Calculated properties

Within DFT (PBE), rhombohedral In3Ga2P4As (R3m) is found to have a cell volume V (hexagonal axes) of 742.2 Å³, a number of formula units Z of 3 and a volume per atom of 24.74 Å³.
Within SevenNet-l3i5+D3(BJ) (machine-learned potential), triclinic LuSeO3F (P-1) (remark: doubtful) is found to have a conventional cell volume of 188.8 Å³ and a number of formula units Z of 2.
Within DFT (PBEsol), orthorhombic TaTiSi2 (Pmc21) is found to have a unit cell volume (8 atoms) of 117.8 Å³ and a volume per atom of 14.73 Å³.
Within DFT (PBEsol), tetragonal Pd8Zn (I4/mmm) is found to have a volume of the unit cell of 258.8 Å³ and a number of formula units Z of 2.
C49 zirconium disilicide was studied in r2SCAN meta-GGA, where its unit cell volume equals 201.0 Å³ and its number of atoms in the cell equals 12.
hexagonal Sc2SiBSe (P-6m2) was studied in r2SCAN meta-GGA, where its unit cell volume (Z = 1) equals 78.95 Å³ and its volume per atom equals 15.79 Å³.
monoclinic RbAlSe2 (C2/c) was studied in PET-MAD-S 1.6+D3(BJ) (machine-learned potential), where its volume of the conventional unit cell equals 491.2 Å³, its number of formula units Z equals 4 and its volume per atom equals 30.70 Å³.
hexagonal ZrSe2 (zirconium(IV) selenide) (P63mc) was studied in r2SCAN+rVV10, where its cell volume V equals 156.5 Å³ and its number of formula units Z equals 2.